Simulation summary

RbMnFeS3 (C2221) was studied in r²SCAN, where its density equals 3.49 g/cm³, its energy above competing phases equals 56 meV/atom and its cohesive energy equals 3.94 eV/atom. TaNiTe (#11) was studied in r2SCAN+rVV10, where its density equals 10.33 g/cm³, its energy above competing phases equals 117 meV/atom, its cohesive energy equals 5.52 eV/atom and its states at Fermi level equals 0.56 per eV per atom. Within r²SCAN, CaTa₃ON₅ (#63) is found to have a density of 9.06 g/cm³, an energy above competing phases of 58 meV/atom and a cohesive energy of 6.88 eV/atom. Within r2SCAN+rVV10, KFe₂F₆ (#12) is found to have a density of 3.23 g/cm³, an energy above competing phases of 4 meV/atom and a cohesive energy of 4.48 eV/atom.